Calculated properties

## Li$_6$Cl$_2$I$_3$Br (P1)
PBEsol results
energy of formation: -1.57 eV per atom

## Y3AgCd2 (P-3m1)
SCAN results
remark: doubtful: it includes the strain energy of another functional's geometry
energy of formation: -0.47 eV per atom

## Cu$_2$InAlSe$_2$S$_2$ (P1)
r2SCAN results
energy of formation: -0.72 eV per atom

## CdHCl$_3$ (P2$_1$/m)
r2SCAN+U, scaled to measurement results
energy of Mn²⁺'s emission from r2SCAN+U: 1.79 eV

## Sc$_2$Pt$_2$CuZn (Ibam)
r2SCAN results
mean Bader basin volume (Sc): 10.8 Å³
mean Bader basin volume (Pt): 26.8 Å³
mean Bader basin volume (Cu): 13.6 Å³
mean Bader basin volume (Zn): 13.2 Å³

## wollastonite-2M (CaSiO$_3$), point defect F$_{\mathrm{O}}$, 4e (0.24, 0.63, 0.01), under optimal growth conditions for forming this defect
r2SCAN with HSE06 band edges results
formation energy with Fermi level in mid gap: 0.40 eV

## SrMgSi$_2$ (Pnma)
r2SCAN results
mean phonon frequency (Sr): 113 cm-1
mean phonon frequency (Mg): 226 cm-1
mean phonon frequency (Si): 248 cm-1

## BaMg$_4$Cu (Pmma)
r2SCAN results
plasma frequency: 3.84 eV
rms Fermi velocity: 4.74 ×10⁵ m/s
resistivity times mean free path: 18.3 ×10⁻¹⁶ Ω m²
lowest plasma frequency: 2.37 eV
highest plasma frequency: 4.80 eV
resistivity times mean free path along best axis: 12.5 ×10⁻¹⁶ Ω m²

## HfRuN (P4/nmm)
PBEsol results
elastic constant C33: 465.1 GPa
elastic constant C44: 136.4 GPa
Drude plasma energy (mean over directions): 4.452 eV
Drude plasma energy (in the basal plane): 5.263 eV
Drude plasma energy (along c): 2.015 eV
resistivity times mean free path, ρλ (mean over directions): 10.50 10⁻¹⁶ Ω m²

## BaIn$_4$ (I4/mmm)
r2SCAN results
remark: without LO-TO splitting
top optical phonon: 161 cm⁻¹

## Sr$_2$MnFeO$_6$ (Fm-3m)
r2SCAN+U results
remark: metallic, and in good metals electrons carry most of the heat
bulk over shear modulus: 1.48
longitudinal sound speed: 7.12 km/s
transverse sound speed: 4.24 km/s
mean sound speed: 4.70 km/s
Debye temperature: 622 K
minimum lattice thermal conductivity: 1.7 W/(m K)

## KTl2Zn2F7 (I4/mmm)
r2SCAN results
energy above hull: 0.0 meV/atom
cohesive energy: 3.65 eV/atom
density: 6.45 g/cm³
formation energy with spin-orbit coupling: -2.445 eV/atom

## FrCoFeF$_6$ (Imma)
r2SCAN+U results
effective density of valence states at 300 K: 3.8e+20 per cm³
distance to the next valence band of its spin: 0.00 eV
distance to the valence top of the other spin: 0.48 eV

## Tl$_2$NiH$_4$ (I4/mmm)
PET-OMat-S (machine-learned potential) results
lowest optical phonon at the zone centre (negative if imaginary): -65.90 cm⁻¹

## GaNbO$_4$ (C2/m)
HSE06 results
net moment: 0.00 μB per atom

## defect chalcopyrite HgAl2Se4 (I-4), at 600 K
r2SCAN results
cubic forces at classical thermal displacements percent of harmonic: 27
four phonon percent of heat carrying phonons scattering: 26
tunnelling percent of conductivity: 12

## KHgAs (P63/mmc)
r2SCAN+rVV10 results
shear modulus: 20 GPa
Young's modulus: 49 GPa

## rock-salt YS
r2SCAN results
bulk modulus: 100 GPa
observed: bulk modulus = 93 GPa

## SrMgGe (Pnma)
r2SCAN results
electron density of states mass: 0.52 m_e
effective density of conduction states at 300 K: 9.4e+18 per cm³
distance to the next conduction band: 0.13 eV
hole mass: 0.44 m_e
hole density of states mass: 0.74 m_e
effective density of valence states at 300 K: 1.6e+19 per cm³

## Sr4OBr6 (P63mc)
r2SCAN+rVV10 results
elastic constant (C11): 59.9 GPa
elastic constant (C12): 27.4 GPa
elastic constant (C13): 23.5 GPa
elastic constant (C33): 54.8 GPa
elastic constant (C44): 14.1 GPa

## Cs$_4$AuHCl$_2$ (P2/m)
r2SCAN+rVV10 results
distance to the next valence band: 0.83 eV

## YbBi2 (Cmcm)
r2SCAN+rVV10 results
states at Fermi level with spin-orbit coupling: 0.81 per eV per atom

## SrLa$_2$MgCo (P4/mmm)
r2SCAN results
interband ε2 (3 eV): 8.6
interband ε2 (5 eV): 3.4

## BaSc$_2$Sb$_2$ (I4/mmm)
r2SCAN+rVV10 results
log moment slope with log volume: 0.23
hydrostatic bulk modulus: 40.1 GPa

## pyrochlore Ca$_2$Ru$_2$O$_7$, Ca 2p, reference: calcium, in space group 225
r2SCAN results
binding energy from the valence band top: 343.46 eV
binding energy shift: -2.74 eV
initial state part of the shift: -4.68 eV
screening part of the shift: 1.95 eV

## Rb$_2$U$_2$TiSe$_6$ (C2/m)
r2SCAN+rVV10 results
plasma frequency: 1.00 eV
rms Fermi velocity: 2.32 ×10⁵ m/s
resistivity times mean free path: 122 ×10⁻¹⁶ Ω m²
lowest plasma frequency: 0.09 eV
highest plasma frequency: 1.29 eV
resistivity times mean free path along best axis: 74.9 ×10⁻¹⁶ Ω m²

## AcTcO$_4$F$_2$ (P1)
r2SCAN results
electrons per atom (filled shells, Ac 6d): 0.9
band centre from the valence band top (filled shells, Ac 6d): -2.09 eV
electrons per atom (filled shells, Ac 5f): 0.4
band centre from the valence band top (filled shells, Ac 5f): -1.40 eV
electrons per atom (filled shells, Tc 4d): 4.2
band centre from the valence band top (filled shells, Tc 4d): -4.05 eV

## SrTi$_3$(BO$_3$)$_4$ (C2)
r2SCAN+U results
bulk modulus: 157 GPa

## CaFeCoC$_2$ (I-4m2)
PBEsol+SOC results
density of states within about 0.2 eV of the Fermi level: 0.420 states/eV per atom

## Co$_2$B (I4/mcm), Zn as a dilute alloying solute
r2SCAN results
remark: it replaces Co; with a chemical potential of 0.0 eV for the replaced atom
heat of solution from its element: 0.71 eV

## film of Pca2$_1$ HfO$_2$ (100) on I4/mmm WSi$_2$ (001)
r2SCAN+rVV10 results
remark: this method missed its lab check
electronic permittivity of the film along the normal: 4.63

## Sc2Mo2Ge2C (C2/m)
r2SCAN results
states at the Fermi level per eV per atom of its element (Sc 3d): 0.25
states at the Fermi level per eV per atom of its element (Mo 4d): 0.40
states at the Fermi level per eV per atom of its element (Ge 4s): 0.011
states at the Fermi level per eV per atom of its element (Ge 4p): 0.072
states at the Fermi level per eV per atom of its element (C 2p): 0.049